Computed values

[r2SCAN+rVV10] SnGeTe2 in R3m, No. 160: calculated bandgap energy = 0.44 eV
[r2SCAN+rVV10] stibioclaudetite (SbAsO3) in P2_1/c, No. 14, 300 K: phononic part of the thermal conductivity for heat flow along the crystallographic a axis = 3.5 W/mK, lattice thermal conductivity κl in the b direction = 1.4 W/mK, phonon thermal conductivity parallel to c = 3.0 W/mK
[HSE06] K3CeP2 in Ibam: calculated Eg (direct) = 1.90 eV
[r2SCAN] Y2MgIrO6 in P2_1/c, No. 14: mean combined spin moment of each Ir atom and the polarization it induces = 1 μ_B
[r2SCAN+rVV10] Yb3SbBr3 in Pm-3m, No. 221: Fermi-level density of states = 0.089 per eV per atom
[r2SCAN+rVV10] Y2ScTe in Amm2, No. 38: T_vis of a 10 nm film = 32 %, bandwidth of hyperbolic dispersion = 0.00 eV, average interband contribution to Im(ε) in the 800–2500 nm range = 33
[PET-OMat-S (machine-learned potential)] ZrVCu2Sn4 in P4mm, No. 99: E_form = -0.08 eV/atom
[r2SCAN+rVV10] Tl2ScInI6 in R3, No. 146: calculated minimum direct band gap with spin-orbit coupling = 1.87 eV
[r2SCAN+rVV10] Mg(0001)/CuAlTe2(110) junction: d_min (film–substrate) = 2.60 Å, interface dipole Δ = -0.50 eV
[r2SCAN+SOC] L21 Ru2CrSn: mL(Cr) with spins along the c direction = -0.006 μ_B, μ_orb of Cr (spins ∥ a) = -0.006 μ_B
[r2SCAN] Mg3Hf2Zr2 in Cmmm, No. 65: imaginary dielectric function ε2 (interband only) at 3 eV = 13, imaginary dielectric function ε2 (interband only) at 5 eV = 4.8
[the RPA on formation and cohesion (on r2SCAN's orbitals)] GaAl(PO4)2 in C2, No. 5: RPA cohesive energy = 5.27 eV/atom, RPA-calculated E_form = -2.58 eV/atom